- GaSn$_2$Sb [Pmn2$_1$, orthorhombic]: r2SCAN+rVV10 unit cell volume 1012 Å³, number of formula units Z 8